Computed values

K$_{0.5}$Na$_{0.5}$TaO$_{3}$/SrTiO$_{3}$ grown on Ba$_{0.5}$Ca$_{0.5}$TiO$_{3}$(001)
functional: a dielectric-dependent hybrid + spin-orbit coupling
remark: this method failed a lab check: barrier for electrons
E$_{c}$(SrTiO$_{3}$) - E$_{c}$(K$_{0.5}$Na$_{0.5}$TaO$_{3}$): -0.0675 eV

GaAs0.5P0.5/Al0.375Ga0.625P0.6875Sb0.3125 on GaAs0.5P0.5(001)
functional: HSE06 + spin-orbit coupling
E$_{c}$(Al$_{0.375}$Ga$_{0.625}$P$_{0.6875}$Sb$_{0.3125}$) - E$_{c}$(GaAs$_{0.5}$P$_{0.5}$): -0.289 eV
E$_{v}$(GaAs$_{0.5}$P$_{0.5}$) - E$_{v}$(Al$_{0.375}$Ga$_{0.625}$P$_{0.6875}$Sb$_{0.3125}$): -0.394 eV
calculated E$_{g}$(GaAs$_{0.5}$P$_{0.5}$): 2.005 eV
calculated E$_{g}$(Al$_{0.375}$Ga$_{0.625}$P$_{0.6875}$Sb$_{0.3125}$): 1.322 eV

In0.1875Ga0.8125Sb/In0.25Al0.75Sb on GaSb(001)
functional: HSE06 + spin-orbit coupling
E$_{c}$(In$_{0.25}$Al$_{0.75}$Sb) - E$_{c}$(In$_{0.1875}$Ga$_{0.8125}$Sb): 0.532 eV
E$_{v}$(In$_{0.1875}$Ga$_{0.8125}$Sb) - E$_{v}$(In$_{0.25}$Al$_{0.75}$Sb): 0.305 eV
calculated E$_{g}$(In$_{0.1875}$Ga$_{0.8125}$Sb): 0.425 eV
calculated E$_{g}$(In$_{0.25}$Al$_{0.75}$Sb): 1.26 eV

InAs$_{0.8125}$P$_{0.1875}$/In$_{0.875}$Ga$_{0.125}$As grown on GaSb(001)
functional: HSE06 + spin-orbit coupling
E$_{c}$(In$_{0.875}$Ga$_{0.125}$As) - E$_{c}$(InAs$_{0.8125}$P$_{0.1875}$): -0.094 eV
E$_{v}$(InAs$_{0.8125}$P$_{0.1875}$) - E$_{v}$(In$_{0.875}$Ga$_{0.125}$As): -0.081 eV
calculated E$_{g}$(InAs$_{0.8125}$P$_{0.1875}$): 0.393 eV
calculated E$_{g}$(In$_{0.875}$Ga$_{0.125}$As): 0.218 eV

Si$_{0.875}$Sn$_{0.125}$/Ge grown on Ge(001)
functional: HSE06 + spin-orbit coupling
E$_{c}$(Ge) - E$_{c}$(Si$_{0.875}$Sn$_{0.125}$): 0.484 eV
calculated E$_{g}$(Ge): 0.716 eV

In$_{0.3125}$Al$_{0.6875}$As/InP grown on InP(110)
functional: HSE06 + spin-orbit coupling
E$_{c}$(InP) - E$_{c}$(In$_{0.3125}$Al$_{0.6875}$As): -0.400 eV
E$_{v}$(In$_{0.3125}$Al$_{0.6875}$As) - E$_{v}$(InP): 0.152 eV
calculated E$_{g}$(In$_{0.3125}$Al$_{0.6875}$As): 1.633 eV
calculated E$_{g}$(InP): 1.384 eV

β-Ga$_{2}$O$_{3}$/β-Al$_{0.5}$In$_{0.25}$Ga$_{1.25}$O$_{3}$ grown on β-Al$_{0.25}$Ga$_{1.75}$O$_{3}$(010)
functional: a dielectric-dependent hybrid + spin-orbit coupling
E$_{c}$(β-Al$_{0.5}$In$_{0.25}$Ga$_{1.25}$O$_{3}$) - E$_{c}$(β-Ga$_{2}$O$_{3}$): 0.217 eV
calculated E$_{g}$(β-Ga$_{2}$O$_{3}$): 5.107 eV
calculated E$_{g}$(β-Al$_{0.5}$In$_{0.25}$Ga$_{1.25}$O$_{3}$): 5.194 eV

Al$_{0.75}$Ga$_{0.25}$Sb/In$_{0.0625}$Ga$_{0.9375}$Sb grown on InAs(001)
functional: HSE06 + spin-orbit coupling
E$_{c}$(In$_{0.0625}$Ga$_{0.9375}$Sb) - E$_{c}$(Al$_{0.75}$Ga$_{0.25}$Sb): -0.445 eV
E$_{v}$(Al$_{0.75}$Ga$_{0.25}$Sb) - E$_{v}$(In$_{0.0625}$Ga$_{0.9375}$Sb): -0.352 eV
calculated E$_{g}$(Al$_{0.75}$Ga$_{0.25}$Sb): 1.313 eV
calculated E$_{g}$(In$_{0.0625}$Ga$_{0.9375}$Sb): 0.516 eV